First-principles data

| Compound | Space group | Functional | Remark | Net moment [μB/formula unit] |
|---|---|---|---|---|
| RaCa3Ti4O12 | I4mm | r2SCAN+rVV10 | - | 0.00 |
| Pb15ZnZr16O48 | Imm2 | hybrid DFT (HSE06) | - | 0.00 |
| H6VO3F3 | R3m | HSE03 | other calculations of this phase find no net moment | 2.00 |
| ZnSi2O5 | Cccm | DFT (r2SCAN) | - | 0.00 |
| Fe2CoPtNi4 | Pmmm | SCAN | another spin order may be lower | 11.28 |
| Ba6H8S | R-3 | DFT (r2SCAN) | - | 2.00 |
| Rb8Na3InAl4F24 | Pm-3m | DFT (r2SCAN) | - | 0.00 |
| LiFe(AsO4)F | P-1 | r2SCAN+U | - | 0.00 |
| CoNiSi | Pnma | DFT (r2SCAN) | the magnetic order is undecided | 0.00 |
| Sr3AsN | Pnma | DFT (r2SCAN) | - | 0.00 |
| CaPa2F11 | Ibam | DFT (r2SCAN) | - | 1.00 |
| MgB2O4 | C2/c | r2SCANh | - | 0.00 |